Calculated properties

[r2SCAN+rVV10 with HSE06 band edges] Cu2Ga2Te3S (C2), V on Cu's site: number of unpaired electrons in the +2 charge state = 2, number of unpaired electrons in the +1 charge state = 3, number of unpaired electrons in the 0 charge state = 4, number of unpaired electrons in the -2 charge state = 4
[r2SCAN with HSE06 band edges] MgTa2O6 (Pbcn), N on O's site, site 8d at 0.24 0.37 0.42: number of unpaired electrons in the +2 charge state = 1, number of unpaired electrons in the +1 charge state = 0.00, number of unpaired electrons in the 0 charge state = 1, number of unpaired electrons in the -1 charge state = 0.00
[r2SCAN with HSE06 band edges] tetragonal Sn2PtFeTa2 (I-42d, no. 122), vacancy on the tantalum sublattice: number of unpaired electrons in the 0 charge state = 3, number of unpaired electrons in the -2 charge state = 3, number of unpaired electrons in the -3 charge state = 2
[r2SCAN with HSE06 band edges] monoclinic YOF (P21/c, no. 14), vacancy on the oxygen sublattice (remark: further charges may be stable): number of unpaired electrons in the +2 charge state = 0.00, number of unpaired electrons in the +1 charge state = 1, number of unpaired electrons in the 0 charge state = 0.00, number of unpaired electrons in the -1 charge state = 1, number of unpaired electrons in the -2 charge state = 0.00
[r2SCAN with HSE06 band edges] BiScO4 (Cmmm), O vacancy, site 4g at 0.31 0 0 (remark: further charges may be stable): number of unpaired electrons in the +2 charge state = 0.00, number of unpaired electrons in the +1 charge state = 1, number of unpaired electrons in the 0 charge state = 0.00
[r2SCAN with HSE06 band edges] monoclinic Ga7BN8 (Cm, no. 8), nitrogen on the boron site: number of unpaired electrons in the +2 charge state = 0.00, number of unpaired electrons in the +1 charge state = 1, number of unpaired electrons in the 0 charge state = 0.00, number of unpaired electrons in the -1 charge state = 1, number of unpaired electrons in the -2 charge state = 0.00
[r2SCAN with HSE06 band edges] rhombohedral ordered In1.5Ga0.5O3 (R-3, no. 148), vacancy on the oxygen sublattice, Wyckoff position 18f (0.02, 0.2, 0.4) (remark: further charges may be stable): number of unpaired electrons in the +2 charge state = 0.00, number of unpaired electrons in the +1 charge state = 1, number of unpaired electrons in the 0 charge state = 0.00
[r2SCAN with HSE06 band edges] orthorhombic ZrInCuSe3 (Cmcm, no. 63), niobium incorporated on the zirconium sublattice: number of unpaired electrons in the +1 charge state = 0.00, number of unpaired electrons in the 0 charge state = 1
[r2SCAN with HSE06 band edges] rhombohedral InF3 (R-3c, no. 167), zirconium incorporated on the indium sublattice (remark: further charges may be stable): number of unpaired electrons in the +1 charge state = 0.00, number of unpaired electrons in the 0 charge state = 1
[r2SCAN with HSE06 band edges] monoclinic ordered Mg0.8Zn0.2O (C2/m, no. 12), vacancy on the zinc sublattice (remark: further charges may be stable): number of unpaired electrons in the -1 charge state = 1, number of unpaired electrons in the -2 charge state = 0.00
[r2SCAN+rVV10 with HSE06 band edges] 3R-MoSeS, nitrogen incorporated on the sulfur sublattice: number of unpaired electrons in the 0 charge state = 1, number of unpaired electrons in the -1 charge state = 0.00
[r2SCAN+rVV10 with HSE06 band edges] 2H-WTe2, tellurium on the tungsten site: number of unpaired electrons in the +2 charge state = 0.00, number of unpaired electrons in the -1 charge state = 1, number of unpaired electrons in the -2 charge state = 0.00
[r2SCAN+rVV10 with HSE06 band edges] chalcopyrite GaAgSe2 (I-42d, no. 122), selenium on the gallium site: number of unpaired electrons in the +1 charge state = 0.00, number of unpaired electrons in the 0 charge state = 1, number of unpaired electrons in the -1 charge state = 0.00, number of unpaired electrons in the -2 charge state = 1
[r2SCAN with HSE06 band edges] skutterudite Co2Ge3Te3 (R-3, no. 148), oxygen incorporated on the tellurium sublattice, Wyckoff position 18f (0.05, 0.6, 0.6) (remark: further charges may be stable): number of unpaired electrons in the 0 charge state = 0.00, number of unpaired electrons in the -1 charge state = 1
[r2SCAN with HSE06 band edges] Li3NbO4 (P2/c), Nb on Li's site, site 2e at 0 0.09 0.25 (remark: further charges may be stable): number of unpaired electrons in the +4 charge state = 0.00, number of unpaired electrons in the +3 charge state = 1, number of unpaired electrons in the +2 charge state = 0.00, number of unpaired electrons in the +1 charge state = 1, number of unpaired electrons in the 0 charge state = 0.00, number of unpaired electrons in the -1 charge state = 1
[r2SCAN with HSE06 band edges] monoclinic Al2Y4O9, oxygen self-interstitial (remark: further charges may be stable): number of unpaired electrons in the +2 charge state = 0.00, number of unpaired electrons in the +1 charge state = 1, number of unpaired electrons in the 0 charge state = 0.00, number of unpaired electrons in the -2 charge state = 0.00
[r2SCAN+rVV10 with HSE06 band edges] trigonal Bi2Cs3Br9, magnesium incorporated on the bismuth sublattice (remark: further charges may be stable): number of unpaired electrons in the 0 charge state = 1, number of unpaired electrons in the -1 charge state = 0.00
[r2SCAN with HSE06 band edges] orthorhombic ordered Ga0.2Al0.8P (Imm2, no. 44), phosphorus on the gallium site: number of unpaired electrons in the +2 charge state = 0.00, number of unpaired electrons in the +1 charge state = 1, number of unpaired electrons in the 0 charge state = 0.00, number of unpaired electrons in the -1 charge state = 1
[r2SCAN with HSE06 band edges] rhombohedral AlGaO3 (R32, no. 155), fluorine incorporated on the oxygen sublattice, on the 9d position, fractional coordinates 0.32, 0, 0 (remark: further charges may be stable): number of unpaired electrons in the +1 charge state = 0.00, number of unpaired electrons in the 0 charge state = 1
[r2SCAN with HSE06 band edges] orthorhombic ordered Ga0.5Al0.5N (Pmc21, no. 26), oxygen incorporated on the nitrogen sublattice, 2b position, fractional coordinates 0.5, 0.34, 0.87 (remark: further charges may be stable): number of unpaired electrons in the +1 charge state = 0.00, number of unpaired electrons in the 0 charge state = 1
[r2SCAN+rVV10 with HSE06 band edges] monoclinic Rb3Sb2Br9 (P21/c, no. 14), vacancy on the antimony sublattice, 4e site (0.32, 0.51, 0.15) (remark: further charges may be stable): number of unpaired electrons in the -1 charge state = 0.00, number of unpaired electrons in the -2 charge state = 1, number of unpaired electrons in the -3 charge state = 0.00
[r2SCAN with HSE06 band edges] rutile SnO2, niobium incorporated on the tin sublattice (remark: further charges may be stable): number of unpaired electrons in the +1 charge state = 0.00, number of unpaired electrons in the 0 charge state = 1
[r2SCAN with HSE06 band edges] monoclinic ordered Hf0.5Ti0.5O2 (P2/c, no. 13), chromium incorporated on the hafnium sublattice (remark: further charges may be stable): number of unpaired electrons in the +2 charge state = 0.00, number of unpaired electrons in the +1 charge state = 1, number of unpaired electrons in the 0 charge state = 2, number of unpaired electrons in the -1 charge state = 3, number of unpaired electrons in the -2 charge state = 4
[r2SCAN with HSE06 band edges] α-SrCN2, oxygen incorporated on the nitrogen sublattice, 4c position, (x, y, z) = (0.42, 0.25, 0.32): number of unpaired electrons in the +1 charge state = 0.00, number of unpaired electrons in the 0 charge state = 1, number of unpaired electrons in the -1 charge state = 0.00
[r2SCAN with HSE06 band edges] hexagonal Al3BC3 (P63cm, no. 185), carbon self-interstitial: number of unpaired electrons in the +2 charge state = 0.00, number of unpaired electrons in the +1 charge state = 1, number of unpaired electrons in the -2 charge state = 0.00
[r2SCAN with HSE06 band edges] K4SnO4 (P-1), K vacancy, site 2i at 0.26 0.91 0.33 (remark: further charges may be stable): number of unpaired electrons in the 0 charge state = 1, number of unpaired electrons in the -1 charge state = 0.00
[r2SCAN with HSE06 band edges] cubic RuTaSb (F-43m, no. 216), vacancy on the tantalum sublattice: number of unpaired electrons in the +1 charge state = 0.00, number of unpaired electrons in the 0 charge state = 1, number of unpaired electrons in the -1 charge state = 2, number of unpaired electrons in the -2 charge state = 3, number of unpaired electrons in the -3 charge state = 2
[r2SCAN+rVV10 with HSE06 band edges] rock-salt LaP (Fm-3m, no. 225), silicon incorporated on the phosphorus sublattice: number of unpaired electrons in the 0 charge state = 1
[r2SCAN with HSE06 band edges] SrGa2O4 (P21), Ga vacancy, site 2a at 0.29 0.33 0.81: number of unpaired electrons in the -3 charge state = 0.00
[r2SCAN with HSE06 band edges] rhombohedral PdZnF6 (R-3, no. 148), chlorine incorporated on the fluorine sublattice: number of unpaired electrons in the +1 charge state = 1, number of unpaired electrons in the 0 charge state = 0.00
[r2SCAN+rVV10 with HSE06 band edges] WMoS4 (Amm2), S on W's site: number of unpaired electrons in the 0 charge state = 0.00, number of unpaired electrons in the -1 charge state = 1, number of unpaired electrons in the -2 charge state = 0.00
[r2SCAN with HSE06 band edges] cubic GaLiK2F6 (Fm-3m, no. 225), gallium self-interstitial: number of unpaired electrons in the +3 charge state = 0.00, number of unpaired electrons in the +1 charge state = 0.00, number of unpaired electrons in the 0 charge state = 1, number of unpaired electrons in the -1 charge state = 0.00